Calculated properties

| formula | space group | case | functional | remark | result |
|---|---|---|---|---|---|
| YAu2Ge2 | I4/mmm | on the lattice of YPd2Ge2 | HSE06 | - | min. optical phonon freq. at Γ (imag. as negative) 25.79 1/cm |
| Cd5HgZn2Te8 | P3m1 | - | Stillinger-Weber (force field) | - | bulk elastic modulus 46 GPa |
| Sr3Ga3N5 | P-1 | - | r2SCAN | - | CBM effective mass 0.24 m₀ |
| SrPbH2O2ClBr | P3m1 | 1/1 superlattice | HSE06+BSE | - | reflectance at 589 nm 12.90 %; RI at 589 nm 2.121 |
| ordered Rb0.5Li0.5NaSe0.5S0.5 | Imm2 | - | DD-r2SCANH | - | calculated E_gap 3.90 eV |
| V4WRu | Cmmm | -2% (001) biaxial strain | HSE06 | - | volume per atom 13.1 Å3/atom |
| calcite-type vanadium borate | - | - | PBEsol+U | without LO-TO splitting | highest-frequency Γ mode without LO–TO splitting 1202 1/cm |
| RbHS3 | P21 | - | r2SCAN+rVV10 | - | hole effective mass at 5 degrees from the crystallographic a direction 1.1 m₀; hole effective mass along b 7.2 m₀; mh* (5° from c*) 16 m₀ |
| Be8CoIrAl2 | P-4m2 | 1/1 superlattice | PBEsol | doubtful | static dielectric constant 37.3 |
| C6H4Ag2AsNO6 | P21 | - | r2SCAN+rVV10 | - | hole density-of-states effective mass 3.5 m₀; 300 K effective density of valence-band states NV 1.6e+20 per cm³; splitting of the top two valence bands 0.00 eV |
| tetragonal Zr2Cu (1 0 1) surface | - | outermost layer Cu, subsurface Zr | r2SCAN | - | work function φ 3.98 eV |
| Sr2Ga2Sn3 | C2/m | - | r2SCAN | - | unsigned quadrupole coupling constant (QCC) of Ga 18.6 MHz; highest pure quadrupole resonance frequency of gallium 9.33 MHz |